Computed values

Ag2ZnAlTe4 (Ama2) | DFT-r2SCAN | ΔH_f: -0.32 eV per atom
Sr6Lu2Al4O15 (C2) | DFT-r2SCAN | EFG V_zz (Lu): -13.1 ×10²¹ V/m² | η_Q(Lu): 0.32 | modulus of the lutetium nuclear quadrupole coupling e²Qq/h: 1109 MHz | highest-frequency Lu NQR line: 235 MHz
KCrSe2 (R-3m), at 300 K | DFT-r2SCAN | lattice thermal conductivity: 6.6 W/(m K) | κ_L (isotopically pure): 6.9 W/(m K) | lattice thermal conductivity κ_L for 100 nm grains: 5.3 W/(m K) | lattice thermal diffusivity α_L: 4.0 mm²/s | C_V: 1.67 MJ/(m³ K) | C_v-weighted anharmonic phonon linewidth as % of frequency: 1.0
Cs2Ta3Cl9 (C2/m) | r2SCAN+rVV10 | mean net atomic charge of Cs from Bader analysis: 0.87 e | mean net atomic charge of Ta from Bader analysis: 1.43 e | mean net atomic charge of Cl from Bader analysis: -0.67 e
Mn5Fe2Pd7 (P4/mmm) | DFT-PBEsol (remark: not the ground state) | volume per atom: 14.2 Å3/atom
Hf2CrIn (P4/mmm) | DFT-r2SCAN | N(E_F) with SOC: 0.52 per eV per atom
LaMn2P2 (I4/mmm) | DFT-r2SCAN | unscreened plasma energy of the conduction electrons: 2.11 eV | minimum principal-axis bare plasma energy ħω_p,min: 1.45 eV | lowest plasmon energy: 16.08 eV | total solar absorptance of an opaque surface: 57 % | VLT (10 nm film): 30 % | hyperbolic bandwidth: 0.02 eV
Cs3Ga6IrS12 (R3) | DFT-r2SCAN | volume per atom: 34.0 Å3/atom
HgCd2O3 (Imm2) | r2SCAN + spin-orbit coupling (remark: The undoped crystal's own electrons and holes change the coefficient by 10 μV/K or more up to 10²⁰ per cm³ at 300 K, up to 10²⁰ at 600 K and up to 10²¹ at 900 K, and the second set's often at heavier doping and lower temperature too. Those values, of which some even have their sign reversed, hang on the gap, and on giving electrons and holes the same relaxation time. r2SCAN usually makes a gap too narrow. HSE06 gives these bands a gap of 0.29 eV) | undoped Seebeck coefficient α at room temperature (scattering rate ∝ DOS): -173 uV/K | undoped Seebeck coefficient α at 600 K (scattering rate ∝ DOS): -115 uV/K | undoped Seebeck coefficient α at 900 K (scattering rate ∝ DOS): -94 uV/K
Li4Ca2MgSi2N6 (C2/m), at 600 K | DFT-r2SCAN | frequency below which phonons contribute 50% of κ_L in 100 nm grains: 139 cm^-1 | frequency below which phonons contribute 90% of κ_L in 100 nm grains: 367 cm^-1
La2Bi4O9 (C2) | DFT-r2SCAN (remark: signs depend on the cell's orientation) | Pockels tensor component r43: 6.83 pm/V | Pockels tensor component r22: 4.18 pm/V | Pockels tensor component r63: -2.45 pm/V | Pockels tensor component r32: 2.25 pm/V | Pockels tensor component r61: 1.64 pm/V | Pockels tensor component r12: 1.40 pm/V
MgF2(100) covered by NiB(010) | r2SCAN+rVV10 with HSE06 band edges (remark: this method failed a lab check: a barrier's change between two metals on one substrate) | n-type Schottky barrier: 2.92 eV | p-type Schottky barrier: 6.71 eV
PuTe3 (Cmcm) | r2SCAN+rVV10 | plasma energy: 5.20 eV | root mean square (RMS) electron velocity on the Fermi surface: 10.1 ×10⁵ m/s | ρλ: 21.1 ×10⁻¹⁶ Ω m² | lowest Drude plasma frequency: 0.49 eV | plasma frequency along the direction where it is highest: 6.39 eV | ρ × λ (best axis): 14.0 ×10⁻¹⁶ Ω m²
ScCuSe2 (R-3m) | HISS | computed direct gap E_g,dir: 3.253 eV
La2AuGe3 (Imm2) | DFT-r2SCAN | 400–700 nm absorption cross section per volume of a sphere in water in the small-particle limit: 15 μm²/μm³ | 700–1350 nm absorption cross section per volume of a sphere in water in the small-particle limit: 6.0 μm²/μm³
ScCoRuGe (F-43m) | DFT-r2SCAN | mean net atomic charge of Sc from Bader analysis: 1.45 e | mean net atomic charge of Co from Bader analysis: -0.39 e | mean net atomic charge of Ru from Bader analysis: -0.92 e | mean net atomic charge of Ge from Bader analysis: -0.15 e
CoIr (Pnma) | DFT-r2SCAN | m(Co): 1.92 μB | m(Ir): 0.31 μB
Zn3MnSe4 (P-43m) | DFT-r2SCAN | one-dimensional rms displacement of Zn atoms at 0 K: 0.050 Å | one-dimensional rms displacement of Mn atoms at 0 K: 0.048 Å | one-dimensional rms displacement of Se atoms at 0 K: 0.044 Å
C6H8Cl2F3N3 (Cmcm) | r2SCAN+rVV10 | electron occupation of the 2p subshell per carbon atom: 2.2 | occupied C 2p band centre relative to the VBM: -6.39 eV | electron occupation of the 1s subshell per hydrogen atom: 0.4 | occupied H 1s band centre relative to the VBM: -8.73 eV | electron occupation of the 2p subshell per nitrogen atom: 3.8 | occupied N 2p band centre relative to the VBM: -8.27 eV
Y2BiSb (I41/amd) | r2SCAN+rVV10 | mean Bader atomic volume of yttrium: 17.1 Å³ | mean Bader atomic volume of bismuth: 43.9 Å³ | mean Bader atomic volume of antimony: 43.2 Å³
V3Re5 (P4/mmm) | BLYP | volume per atom: 14.8 Å3/atom
CaNb2O3(PO4)2 (C2/c), electrons | HSE06 + spin-orbit coupling | thermoelectric power at room temperature and a carrier density of 1e+18 cm⁻³: -670 uV/K | thermoelectric power at room temperature and a carrier density of 1e+19 cm⁻³: -472 uV/K | thermoelectric power at room temperature and a carrier density of 1e+20 cm⁻³: -275 uV/K | thermoelectric power at room temperature and a carrier density of 1e+21 cm⁻³: -90 uV/K
K2Hg7 (P-3m1) | DFT-r2SCAN | CIELAB lightness L*: 72 | CIELAB a*: 0.00 | b* coordinate in CIELAB colour space: -6 | C*_ab: 6
Ba4Co3NbO12 (P1) | r2SCAN+U | ΔH_f: -2.38 eV per atom
TaFe4Al3 (P4/mmm) | DFT-r2SCAN | elastic stiffness C11: 257 GPa | elastic stiffness C12: 107 GPa | elastic stiffness C13: 78.2 GPa | elastic stiffness C33: 329 GPa | elastic stiffness C44: 107 GPa | elastic stiffness C66: 140 GPa
Fe3Pd6Al (P2_1/m) | DFT-r2SCAN | saturation magnetic polarisation J_s: 0.91 T | spin polarization of the density of states at the Fermi level: -45 %
Co3Pt (P-6m2), double counting: fixed, bands: r2scan, kelvin: 600 | r2SCAN+DMFT at 600 K with a fixed double counting | magnetic-ion character at the poorer band edge in DMFT, set to 0 if gapless or if a wide band determines the gap: 0.00 %
NaAuO (I4/mmm) | DFT-r2SCAN | mean Bader atomic volume of sodium: 8.5 Å³ | mean Bader atomic volume of gold: 28.2 Å³ | mean Bader atomic volume of oxygen: 13.6 Å³
Sc2Ti4Cu3N3 (C2/c) | DFT-r2SCAN | mean net atomic charge of Sc from Bader analysis: 1.60 e | mean net atomic charge of Ti from Bader analysis: 1.46 e | mean net atomic charge of Cu from Bader analysis: -1.12 e | mean net atomic charge of N from Bader analysis: -1.89 e
CsHSO4 (P21/c) | DFT-r2SCAN | electron Fröhlich coupling constant: 4.69 | E_b (electron polaron): 154 meV | conduction-band polaron mass: 1.7 m_0 | Fröhlich electron-phonon coupling parameter for holes: 28.8 | average LO phonon energy: 31 meV
Fe3Ir2 (C2/m) | DFT-r2SCAN | elastic stiffness C44: 152 GPa | elastic stiffness C55: 88.8 GPa | elastic stiffness C66: 156 GPa | elastic stiffness C15: 56.2 GPa | elastic stiffness C25: -18.4 GPa | elastic stiffness C35: -27.7 GPa
fergusonite lutetium niobate (C2/c) | DFT-PBEsol (remark: without LO-TO splitting) | highest phonon wavenumber at q = 0 (without LO–TO splitting): 800 cm^-1